SnGaAgSc in #47; LAK; E_form: -0.26 eV/atom
GaPtMg3 in #14; r2SCAN; E_form: -0.50 eV/atom